## Ca$_4$Mg$_2$Zn$_3$ in C2/m
r2SCAN results
formation energy: -0.1 eV per atom

## Bi$_3$TeSe$_3$ in P2$_1$/m
r2SCAN+rVV10 results
density of electronic states at ε$_F$: 0.36 per eV per atom

## La$_4$N$_2$Te$_3$ in C2/m
r2SCAN+rVV10 shifted to the HSE06 gap results
n$_∞$: 2.78
electronic part of the relative permittivity (ε$_{el}$): 7.73
real refractive index (589 nm): 3.04
long-wavelength Δn: 0.202
birefringence value (Δn) at λ = 589 nm: 0.601
photon energy hν at the 1 per micron onset of direct absorption: 1.91 eV

## Y4SeS2 in R-3m, (10-11) surface, 16.6 Å film
r2SCAN results
work function φ: 3.4 eV

## TiV2MoO6 in R3
r2SCAN+U results
electron density-of-states effective mass: 26 m_0
300 K effective density of conduction-band states N$_C$: 3.4e+21 cm⁻³
energy separation to the next conduction band of the same spin: 0.52 eV
m$_h$*: 15 m_0
DOS effective mass m*$_{DOS}$ (holes): 16 m_0
effective DOS N$_v$ (T = 300 K): 1.6e+21 cm⁻³

## InHF in C2/m
r2SCAN+rVV10 results
spectral reflectance R(λ) at 450 nm: 38 %
spectral reflectance R(λ) at 550 nm: 34 %
spectral reflectance R(λ) at 633 nm: 33 %
spectral reflectance R(λ) at 650 nm: 33 %

## cubic magnesium orthogermanate (110) with a cubic tantalum(110) overlayer
r2SCAN+rVV10 results
remark: this method failed a lab check: work of separation
interfacial work of separation: 2.75 J/m2

## K$_4$MnO$_4$ in P-1
r2SCAN + spin-orbit coupling results
manganese orbital moment m$_{orb}$ for the [1 0 −0.14] spin direction: -0.029 Bohr magnetons

## Mg$_3$N$_2$ in P6$_3$/mmc, absolute temperature 300 K
r2SCAN results
lattice thermal conductivity κ$_L$ in the a direction: 10 W/mK
κ$_L$ along b: 10 W/mK
c-axis phonon thermal conductivity k$_{ph}$: 15 W/mK

## Mg4RhPdGe2 in P-6m2
r2SCAN results
CIELAB lightness L*: 78
redness (a*): -1
color parameter b*: 6
CIELAB chroma: 6

## CaGe in Cmcm
r2SCAN results
pressure derivative of the highest mode frequency: 6.3 cm-1/GPa
Gruneisen parameter of the highest phonon mode: 1.47
γ$_{min}$ for phonon modes with ω ≥ 50 cm-1: 0.9
bulk modulus: 51 GPa

## epsilon-Ag$_3$Sn
r2SCAN results
Drude plasma energy: 6.6 eV
square root of the mean-square Fermi velocity: 1.11 ×10⁶ m/s
electron–phonon coupling-weighted log-average phonon energy ħω_log: 9.1 meV
Allen–Dynes root-mean-square phonon frequency ω$_2$: 11 meV
product λ⟨ω²⟩ of electron-phonon coupling strength and mean-square phonon energy: 39 meV²
phonon energy at which the cumulative electron-phonon coupling λ(ω) reaches half its total: 9.1 meV

## YSi3 in Cmcm
r2SCAN results
Y 4d electron count per atom (filled states): 2.3
occupied Y 4d band center relative to the Fermi level: -2.58 eV
Si 3p electron count per atom (filled states): 2.7
occupied Si 3p band center relative to the Fermi level: -3.24 eV

## SnSi$_5$ in Imm2, -3% [001] uniaxial strain
r2SCAN results
strain energy per atom: 7.063 meV per atom
σ (uniaxial, tension positive): -3.305 GPa

## LiScTiO4 in Imma
r2SCAN results
energy spacing of the two uppermost valence bands: 0.04 eV

## ScCo2Sn in Fm-3m
r2SCAN results
C11: 222 GPa
C12: 78.7 GPa
C44: 99.7 GPa

## cubic aluminum phosphide (110) on top of indium monoselenide (0001) (P-6m2), coincidence cell 2
r2SCAN+rVV10 with HSE06 band edges results
valence band offset of AlP with respect to InSe: -0.605 eV
conduction band offset of AlP with respect to InSe: 0.558 eV

## CaHgUBr6 in P-31c
r2SCAN+rVV10 results
hole effective mass in the ab plane: 1.3 m_0
hole effective mass along the c axis: 1.0 m_0

## La3Co2Sn3 in C2/m
r2SCAN results
shortest Co–Sn bond length: 2.56 angstrom
shortest La–Co bond length: 2.68 angstrom
shortest La–Sn bond length: 3.35 angstrom

## Heusler Cu2TiIn in Fm-3m, (110) surface, slab: large
RPBE results
H adsorption energy (RPBE): -0.49 eV

## ordered Sn$_{0.2}$Ge$_{0.8}$Se in C2/m
r2SCAN results
mean atomic volume: 23 Å^3/atom

## Y$_2$Co(SO$_4$)$_2$(TeO$_3$)$_2$ in P-1, absolute temperature 300 K
r2SCAN+U results
cubic-to-harmonic force ratio in percent at classical thermal displacements: 14

## Sn$_3$(SO$_4$)$_2$(SeO$_4$)$_4$ in P-3
r2SCAN+rVV10 results
ρ: 4.22 g/cc
energy relative to competing phases: 39 meV per atom
atomization energy per atom: 4.02 eV per atom

## Na$_5$FeCl$_8$ in Cmmm
r2SCAN+U+rVV10 results
avg. Bader charge (Na): 0.88 e
avg. Bader charge (Fe): 1.70 e
avg. Bader charge (Cl): -0.76 e

## vacancy-ordered double perovskite Cs$_2$PtI$_6$
HSE06 results
electronic part of the relative permittivity (ε$_{el}$): 4.78
n: 2.19
n$_{max}$ − n$_{min}$: 0.000
normal-incidence reflectance below the band gap: 0.139
electronic polarizability α$_e$: 48.4 Å³ per formula unit

## Li2CaSi in Fm-3m
r2SCAN results
ρ: 1.93 g/cc
energy relative to competing phases: 16 meV per atom
atomization energy per atom: 2.85 eV per atom

## Li$_3$CrPu$_3$S$_8$ in R-3m
r2SCAN results
avg. Bader charge (Li): 0.91 e
avg. Bader charge (Cr): 1.42 e
avg. Bader charge (Pu): 1.87 e
avg. Bader charge (S): -1.22 e

## trichromium silicide/silicon(001) interface, with interfacial Ge
r2SCAN with HSE06 band edges results
remark: this method failed its lab check
n-type barrier height: 0.55 eV
p-type barrier height: 0.57 eV

## Hg$_6$Cr$_2$O$_9$ in P2$_1$2$_1$2$_1$
r2SCAN+U results
mean atomic volume: 18 Å^3/atom

## Ba$_4$RhO$_6$ in I4/mmm
r2SCAN results
visible transmittance T$_{vis}$ at a film thickness of 10 nm: 82 %
spectral width of the hyperbolic regime: 0.65 eV
average interband ε₂ between 800 and 2500 nm: 0.51

## Ge(PO4)(OH) in P21/c
r2SCAN results
E above hull: 0.0 meV per atom
atomization energy per atom: 4.90 eV per atom
ρ: 4.00 g/cc

## Cu$_2$SnCl$_6$ in R-3
TM results
remark: doubtful
hole effective mass (harmonic mean over directions): 4.483 m_0